First-principles data

As measured, CoGe (C2/m) has a density of 8.24 g/cm³ (Ni3Sn4 type, pycnometric). r2SCAN meta-GGA predicts that monoclinic CoGe has an energy above hull of 58 meV/atom, a cohesive energy of 4.35 eV/atom, a states at Fermi level of 0.48 per eV per atom, an unenhanced Sommerfeld coefficient of 2.26 mJ/(mol K²) and a density of 8.42 g/cm³.

r2SCAN meta-GGA gives trigonal ScAg<sub>2</sub>Cs<sub>3</sub>F<sub>9</sub> (space group #164) an energy above hull of 16 meV/atom, a cohesive energy of 4.14 eV/atom, a states at Fermi level of 0.21 per eV per atom, an unenhanced Sommerfeld coefficient of 7.2 mJ/(mol K²) and a density of 5.18 g/cm³.

r2SCAN meta-GGA gives monoclinic PdY<sub>5</sub>Se<sub>4</sub> (space group #12) an energy above hull of 16 meV/atom, a cohesive energy of 5.28 eV/atom, a states at Fermi level of 0.50 per eV per atom, an unenhanced Sommerfeld coefficient of 11.8 mJ/(mol K²) and a density of 5.94 g/cm³.

r2SCAN meta-GGA predicts that hexagonal Hf<sub>2</sub>CSb (space group #194) has an energy above hull of 25 meV/atom, a cohesive energy of 6.55 eV/atom, a states at Fermi level of 0.43 per eV per atom, an unenhanced Sommerfeld coefficient of 4.04 mJ/(mol K²), a density of 11.75 g/cm³ and a formation energy with spin-orbit coupling of -0.831 eV/atom.

r2SCAN+U gives orthorhombic CrGeO<sub>4</sub> (space group #65) an energy above hull of 35 meV/atom, a states at Fermi level of 0.08 per eV per atom, an unenhanced Sommerfeld coefficient of 1.14 mJ/(mol K²) and a density of 5.51 g/cm³.

r2SCAN meta-GGA gives rhombohedral Au<sub>6</sub>PdBa<sub>2</sub>Si (space group #166) an energy above hull of 70 meV/atom, a cohesive energy of 3.91 eV/atom, a states at Fermi level of 0.38 per eV per atom, an unenhanced Sommerfeld coefficient of 9.0 mJ/(mol K²), a density of 10.96 g/cm³ and a formation energy with spin-orbit coupling of -0.575 eV/atom.

r2SCAN meta-GGA gives orthorhombic In<sub>5</sub>Pt<sub>3</sub>Ba<sub>2</sub> (space group #72) an energy above hull of 44 meV/atom, a cohesive energy of 4.04 eV/atom, a states at Fermi level of 0.52 per eV per atom, an unenhanced Sommerfeld coefficient of 12.2 mJ/(mol K²), a density of 9.19 g/cm³ and a formation energy with spin-orbit coupling of -0.704 eV/atom.

r2SCAN meta-GGA gives monoclinic V<sub>3</sub>Hf<sub>2</sub>Si<sub>4</sub> (space group #14) an energy above hull of 0.0 meV/atom, a cohesive energy of 5.85 eV/atom, a states at Fermi level of 0.46 per eV per atom, an unenhanced Sommerfeld coefficient of 9.81 mJ/(mol K²), a density of 7.88 g/cm³ and a formation energy with spin-orbit coupling of -0.801 eV/atom.